1. MoCr2N3 (#71): MACE-MPA-0 (machine-learned potential) unit-cell volume (12 atoms) 109.6 Å³
2. α-cristobalite-like CO2 (P41212): PBE+D3 conventional cell volume 91.51 Å³, number of formula units Z 4
3. zinc-blende HgSe (F-43m): PBEsol unit cell volume 231.0 Å³, number of atoms in the cell 8
4. NiFeSi2 (#31): PET-OMat-S (machine-learned potential) volume of the conventional unit cell (8 atoms) 94.98 Å³
5. Mg4SiGeO8 (#216): SCAN (remark: doubtful: the pseudopotential, basis or grid may have caused an error) unit cell volume 540.0 Å³, number of formula units Z 4
6. TaWMo (P3m1): PET-OMat-S (machine-learned potential) conventional cell volume (Z = 1) 51.49 Å³
7. Zn2Mn3O8 (P63mc): HSE06 unit cell volume (Z = 2) 264.4 Å³
8. CsNb4O6 (P4/mmm): r2SCAN cell volume V 147.5 Å³, number of formula units Z 1
9. Hg2Zn2SeTe3 (#156): HISS volume of the conventional unit cell 240.8 Å³, number of formula units Z 1
10. B2 TiCu (Pm-3m): MS2 unit cell volume (2 atoms) 28.30 Å³
11. ZnPd9Nb2 (#123): r2SCAN volume of the unit cell (12 atoms) 180.6 Å³
12. Al3ZnPd12 (#123): PET-OMat-S (machine-learned potential) cell volume (Z = 1) 238.2 Å³
13. ReSeS (P-6m2): PBE+D3(BJ) unit cell volume 214.6 Å³, number of atoms in the cell 12
14. NaCl-type CdS: PET-MAD-S 1.6 (machine-learned potential) unit cell volume (Z = 4) 161.6 Å³, volume per atom 20.19 Å³
15. SbB2P3 (#156): PBE cell volume 95.62 Å³, number of atoms in the cell 6
16. Ga2InN3 (#156): GFN1-xTB (tight binding) cell volume V 170.5 Å³, number of formula units Z 2, volume per atom 14.21 Å³
17. 2H-WTe2: rev-vdW-DF2 volume of the conventional unit cell 152.8 Å³, number of atoms in the cell 6
18. TiPtBiO6 (#149): r2SCAN+rVV10 unit cell volume 104.5 Å³, number of formula units Z 1
19. Mg2KRbF6 (#225): vdW-DF2 conventional cell volume 563.9 Å³, number of formula units Z 4
20. C6H9N5Pd (#2): HSE06+D3(BJ) volume of the conventional unit cell (Z = 2) 410.7 Å³
21. Pb2AlTi5 (#140): r2SCAN unit cell volume 597.4 Å³, number of atoms in the cell 32
22. GeO2 (C2/c): PBE conventional cell volume 399.3 Å³, number of formula units Z 8, volume per atom 16.64 Å³
23. WLaMg2O6 (#146): SevenNet-0 (machine-learned potential) volume of the unit cell (hexagonal axes) 369.6 Å³, number of atoms in the cell 30
24. Ta3Al5La2Sr6O24 (#166): r2SCAN unit cell volume (hexagonal axes, Z = 3) 1390 Å³, volume per atom 11.58 Å³